At the rev-vdW-DF2 level, P8O9 (R-3m, #166) shows a unit cell volume (hexagonal axes, Z = 3) of 650.4 Å³.

At the PET-OMAD-S (machine-learned potential) level, MoRu (Pmma) shows a unit cell volume of 57.14 Å³ and a number of formula units Z of 2.

At the MACE-MPA-0 (machine-learned potential) level, TlCd2BO3BrCl (R3) shows a unit cell volume (hexagonal axes, Z = 3) of 727.3 Å³.

According to HSE06+D3, SiSSe (P2_1/c, #14) has a unit cell volume of 313.9 Å³ and a number of formula units Z of 4.

According to MACE-MPA-0 (machine-learned potential), Ga2TeS (P4/mmm) has a unit cell volume (4 atoms) of 91.46 Å³.

According to GFN1-xTB (tight binding), α-tin (Fd-3m, #227) has a unit cell volume (8 atoms) of 275.5 Å³.

According to TM, RuZn3 (Pmmm, #47) (remark: doubtful: the cell isn't fully relaxed) has a unit cell volume (4 atoms) of 54.08 Å³.

At the MACE-MPA-0 (machine-learned potential) level, TiCr2SiC4 (P3m1) shows a unit cell volume of 86.51 Å³, a number of formula units Z of 1 and a volume per atom of 10.81 Å³.

According to r2SCAN+rVV10, TlAs (F-43m, #216) has a unit cell volume of 241.7 Å³, a number of formula units Z of 4 and a volume per atom of 30.21 Å³.

According to DFT (PBEsol), BaPb3V2O8 (Amm2, #38) has a unit cell volume (Z = 2) of 381.2 Å³ and a volume per atom of 13.62 Å³.

According to DFT (r2SCAN), hafnia (I4/m, #87) has a unit cell volume (24 atoms) of 379.9 Å³.

At the r2SCAN+rVV10 level, Sc3SiSe2 (C2/c, #15) shows a unit cell volume (Z = 4) of 487.0 Å³.

According to DFT (r2SCAN), FePt3Ni12 (P4/mmm, #123) has a unit cell volume (Z = 1) of 186.1 Å³.

At the hybrid DFT (HSE06) level, CaFe2Al3 (P4/mmm, #123) shows a unit cell volume (6 atoms) of 100.4 Å³.

At the DFT (r2SCAN) level, Ba4NpN5 (I4, #79) shows a unit cell volume (Z = 2) of 408.6 Å³.

According to DFT (r2SCAN), perovskite KZnF3 (Pm-3m) has a unit cell volume (Z = 1) of 66.44 Å³.